First-principles data

compound, symmetry, theory, result
Ga₂ZnAu, P2₁/m, r2SCAN, interband ε2 (0.5 eV) 53; interband ε2 (0.75 eV) 50; interband ε2 (1 eV) 55; interband ε2 (1.25 eV) 45; interband ε2 (1.5 eV) 43; interband ε2 (2 eV) 37
BiInO3, Pnma, r2SCAN, thermal pressure at 300 K (a) 2.5 MPa/K; thermal pressure at 300 K (b) 3.6 MPa/K; thermal pressure at 300 K (c) 3.8 MPa/K